DFT results

formula  space group  system  theory  remark  result
Ca2HfO4  Pbam  Pm on Ca's site, in the growth that favours it most  r2SCAN with HSE06 band edges  further charges may be stable  formation energy with Fermi level at valence band top (charge +1) -4.34 eV; formation energy with Fermi level at valence band top (charge -1) 6.22 eV
HgGe2S4  I4/m  -  r2SCAN+SOC  -  valence spin splitting 0.00 meV; valence spin splitting coefficient α 0.00 eV Å; conduction spin splitting 0.00 meV; conduction spin splitting coefficient α 0.00 eV Å
K2NiF4  I4/mmm  -  r2SCAN+U  -  mean on site force constant (K) 46 N/m; mean on site force constant (Ni) 248 N/m; mean on site force constant (F) 89 N/m
Cd2Zn2S3Se  Pmm2  -  GGA-PBEsol  doubtful  mean electronic relative permittivity 6.652; long-wavelength refractive index (mean over directions) 2.579
Lu6Cu23  Fm-3m  -  r²SCAN  -  volume 14.5 Å³ per atom
Cs4Zn3F10  Cmce  (111) slab, terminated by CsF2 over CsF  r²SCAN  -  surface energy 0.33 J/m²
SrPdAu11  C2/m  -  r²SCAN  -  quadrupole coupling size (Pd) 80.0 MHz; highest NQR line (Pd) 21.8 MHz
RaAgAmS3  C2/m  -  r2SCAN+rVV10  -  resistivity times mean free path along worst axis 516 ×10⁻¹⁶ Ω m²; spin polarisation of current 100 %
TiPo2O6  Aea2  -  HSE06, of the electrons alone, at long wavelengths  -  refractive index 2.384; birefringence 0.196
Ba3MgNb2O9  P-3m1  N on O's site, site 3e at 0.5 0 0  r2SCAN with HSE06 band edges  -  transition level above valence band (0/-1) 1.78 eV; transition level below conduction band (0/-1) 2.50 eV
Ag3TiSe4  P-43m  -  r2SCAN+rVV10  -  nearest neighbours (Ti–Se) 2.44 Å; nearest neighbours (Ag–Se) 2.60 Å
AgAlSiSe4  I-4  negative charge carriers (e⁻)  HSE06+SOC  -  highest power factor over relaxation time (300 K) 7.7 ×10¹⁰ W/(m K² s); highest power factor over relaxation time (600 K) 26 ×10¹⁰ W/(m K² s); highest power factor over relaxation time (900 K) 46 ×10¹⁰ W/(m K² s)
LiGa(SeO3)2  I-42d  -  r²SCAN  -  nearest neighbours (Se–O) 1.69 Å; nearest neighbours (Ga–O) 1.96 Å; nearest neighbours (Li–O) 1.98 Å
Li4FeW2SbO12  P1  -  r2SCAN+U  -  nearest neighbours (W–O) 1.85 Å; nearest neighbours (Li–O) 1.91 Å; nearest neighbours (Sb–O) 1.94 Å; nearest neighbours (Fe–O) 1.95 Å
In4SnTe4  I-4  temperature: 600, bands: hse06, carriers: electrons, doping: 19  perturbation theory (r2SCAN)  -  electronic permittivity, as AMSET was given it 10.3
ScFe6Ge6  P6/mmm  -  r²SCAN  -  mean Bader basin volume (Sc) 10.9 Å³; mean Bader basin volume (Fe) 11.5 Å³; mean Bader basin volume (Ge) 16.6 Å³
Lu3B5O12  Pmna  C on O's site, site 4g at 0.25 0.66 0.25, in the growth that favours it most  r2SCAN with HSE06 band edges  further charges may be stable  formation energy with Fermi level at valence band top (charge +1) 2.59 eV; formation energy with Fermi level at valence band top (charge 0) 5.13 eV; formation energy with Fermi level at valence band top (charge -1) 7.82 eV
ordered Hf0.5Zr0.5B  P4/mmm  -  DFT-LDA  -  calculated band gap 0.00 eV
Rb2LiTaSe4  Fddd  -  r2SCAN+rVV10  -  nearest neighbours (Ta–Se) 2.40 Å; nearest neighbours (Li–Se) 2.56 Å; nearest neighbours (Rb–Se) 3.57 Å
Ga4CO4  Cmc21  -  r²SCAN  -  isochoric specific heat at 298 K 0.461 J/(g K)
Ca2Cu  Pnma  (001) slab, terminated by Ca over Ca and Cu  r2SCAN+rVV10  -  outer atoms move out from slab middle (Ca) -0.02 Å
Ba2BiI  R-3m  -  HSE  doubtful: it includes the strain energy of another functional's geometry  energy of formation -1.56 eV per atom
TiCo6Ga5  Cmmm  -  r²SCAN  -  net moment 0.00 μB per atom
Ga3Al2PSb4  R3m  -  PET-OMAD-S (machine-learned potential)  -  energy of formation -0.13 eV per atom